Simulation summary

Within DFT (PBE), Mn6InZnN2 [P4/mmm] (remark: another spin order may be lower) is found to have a net magnetic moment of 8.04 μB/formula unit.

Within r2SCAN+rVV10, RuCoNi3Al5 [Amm2] (remark: another spin order may be lower) is found to have a net magnetic moment of 1.52 μB/formula unit.

Within r2SCAN meta-GGA, C15 ZrFe2 [Fd-3m] is found to have a net magnetic moment of 3.6 μB/formula unit.

Within r2SCAN+rVV10, MgMnCoPt [P-42m] (remark: another spin order may be lower) is found to have a net magnetic moment of 5.20 μB/formula unit.

Within r2SCAN meta-GGA, Zr4CN3 [P-3m1] is found to have a net magnetic moment of 0.00 μB/formula unit.

Within r2SCAN+rVV10, Zr(OH)2F2·5H2O [P-1] is found to have a net magnetic moment of 0.00 μB/formula unit.

Sr3Pd3Sn [Cmcm] was studied in r2SCAN+rVV10, where its net magnetic moment equals 0.00 μB/formula unit.

Within HSE06 hybrid DFT, NpOs2Si2 [I4/mmm] is found to have a net magnetic moment of 3.81 μB/formula unit.